Simulation summary

According to HSE06, Zn4Mg13O17 (space group I4/m) has a conventional cell volume of 639.2 Å³ and a number of formula units Z of 2. At the BLYP+D3(BJ) level, AuNa3O (space group Pm-3m) shows a cell volume of 87.29 Å³ and a number of atoms in the cell of 5. At the PET-OMAD-S (machine-learned potential) level, AlB2-type zirconium diboride shows a unit cell volume of 30.23 Å³, a number of formula units Z of 1 and a volume per atom of 10.08 Å³. According to LDA, InCuNiHf (space group F-43m) has a unit-cell volume of 235.7 Å³ and a number of atoms in the cell of 16. According to r2SCAN, Bi3Y2SbO8Br2 (space group I4mm) has a volume of the conventional unit cell (Z = 2) of 548.6 Å³. At the revPBE+D3 level, 2-manganese tetraphosphide shows a unit cell volume of 138.4 Å³, a number of atoms in the cell of 10 and a volume per atom of 13.84 Å³. According to r2SCAN, HgPb5Te6 (space group C2/m) has a unit cell volume (Z = 2) of 812.3 Å³. At the r2SCAN+rVV10 level, Pb5C2Ge3 (space group Cm) shows a unit cell volume of 512.9 Å³ and a number of formula units Z of 2. At the r2SCAN+U level, FeCrO7P (space group P1) shows a unit cell volume of 125.1 Å³ and a number of atoms in the cell of 10. At the r2SCAN level, CaSnC2O6 (space group P2_1/c) shows a unit-cell volume of 544.0 Å³, a number of formula units Z of 4 and a volume per atom of 13.60 Å³. According to r2SCAN, MnPt15In4 (space group P4/mmm) has a unit cell volume of 318.6 Å³, a number of formula units Z of 1 and a volume per atom of 15.93 Å³. At the PBEsol level, TiTaCo6 (space group Fm-3m) shows a conventional cell volume of 360.2 Å³ and a number of atoms in the cell of 32.